Calculated properties

FeB-type thorium monosilicide was studied in r2SCAN, where its cell volume V equals 195.1 Å³ and its number of formula units Z equals 4. Fe6InSb (P4/mmm) was studied in r2SCAN, where its unit cell volume (Z = 1) equals 112.4 Å³ and its volume per atom equals 14.05 Å³. Ag2TeS3 (Cc) was studied in r2SCAN+rVV10, where its cell volume V equals 541.7 Å³ and its number of formula units Z equals 4. Ac2O2(O2) (C2/m) was studied in r2SCAN, where its unit cell volume (Z = 2) equals 206.8 Å³. Within PBE+U, Ba4SrV5O14 (P-3m1) is found to have a cell volume of 358.1 Å³ and a number of formula units Z of 1. Li3Co4Ni2Ge3 (Imm2) was studied in r2SCAN, where its volume of the unit cell (24 atoms) equals 257.5 Å³. SrCaNiGa (R3m) was studied in PBEsol, where its cell volume (hexagonal axes) equals 340.4 Å³ and its number of formula units Z equals 3. Within HSE06, Lu2O2HF (R3m) is found to have a cell volume V (hexagonal axes, 18 atoms) of 220.5 Å³. Within PBE, Cs3LiBS4 (C2/m) is found to have a unit cell volume (Z = 4) of 1274 Å³. TlY5Se4 (I4/m) was studied in r2SCAN+rVV10, where its unit-cell volume equals 500.0 Å³, its number of formula units Z equals 2 and its volume per atom equals 25.00 Å³. Within PET-OMAD-S+D3(BJ) (machine-learned potential), InGaAs2 (P3m1) is found to have a volume of the unit cell of 197.5 Å³ and a number of formula units Z of 2. Within LDA, CsLiCdTeSe (C222_1) is found to have a cell volume (20 atoms) of 565.3 Å³. Within PET-OMat-S (machine-learned potential), InAl3Se2Te4 (Imm2) is found to have a volume of the unit cell of 524.0 Å³ and a number of formula units Z of 2. Within LAK, P3O4Br (P4/mmm) is found to have a unit cell volume of 103.7 Å³ and a number of atoms in the cell of 8. Cs2CrSnBr6 (P4/mmm) was studied in r2SCAN+rVV10, where its cell volume V equals 337.8 Å³ and its number of formula units Z equals 1. CuCdAlS3 (Cm) was studied in PET-OMAD-S (machine-learned potential), where its conventional cell volume (12 atoms) equals 240.4 Å³. stannite ZnAg2SnTe4 was studied in MACE-MPA-0 (machine-learned potential), where its cell volume V (16 atoms) equals 531.5 Å³. Within r2SCAN, NbRe (Cmmm) is found to have a volume of the unit cell of 64.45 Å³, a number of atoms in the cell of 4 and a volume per atom of 16.11 Å³. Li9B18P (Amm2) was studied in r2SCAN, where its conventional cell volume (Z = 2) equals 502.9 Å³. Within vdW-DF3-opt2, PdPtTe3 (R-3m) is found to have a unit cell volume (hexagonal axes, Z = 6) of 717.9 Å³ and a volume per atom of 23.93 Å³. Within HISS, HgCd3S2Se2 (R3m) is found to have a unit cell volume (hexagonal axes) of 517.1 Å³, a number of formula units Z of 3 and a volume per atom of 21.55 Å³. SbO2F (Cc) was studied in PET-OMat-S+D3(BJ) (machine-learned potential), where its conventional cell volume (16 atoms) equals 203.7 Å³. Within LDA, monoclinic hafnia is found to have a unit cell volume of 132.4 Å³ and a number of atoms in the cell of 12. Within PBEsol, BaPtNiAl5 (Imm2) is found to have a unit cell volume (16 atoms) of 300.0 Å³. Within LAK, RbRhO2 (R-3m) is found to have a unit cell volume (hexagonal axes, 12 atoms) of 169.7 Å³. Within r2SCAN, La2Ni3 (Cmce) is found to have a cell volume V (Z = 4) of 379.0 Å³. Ba5In (P4/mmm) was studied in HSE12, where its unit cell volume equals 352.3 Å³ and its number of atoms in the cell equals 6. Li2PtGa (F-43m) was studied in PET-OMAD-S (machine-learned potential), where its volume of the unit cell equals 214.7 Å³ and its number of atoms in the cell equals 16. Within PBEsol, Zr2B (R3m) is found to have a cell volume (hexagonal axes, 18 atoms) of 297.3 Å³. Within PBE, LiSi2C4 (Amm2) is found to have a unit-cell volume of 174.4 Å³ and a number of formula units Z of 2. ScZrTe (P4/nmm) was studied in MACE-MPA-0 (machine-learned potential), where its unit cell volume (Z = 2) equals 136.3 Å³. SrNbSbO6 (P312) was studied in PBEsol, where its unit-cell volume (Z = 1) equals 130.2 Å³.